Simulation summary

Task: estimate the DFT-r2SCAN result for Sc₄Ni₃Cu (space group P4/mmm) (remark: metallic, and in good metals electrons carry most of the heat).
Answer: K/μ 2.32, longitudinal sound velocity v_L 5.66 km/s, transverse acoustic velocity 2.96 km/s, v_m 3.31 km/s, θ_D 392 K and theoretical minimum κ_L 1.0 W m-1 K-1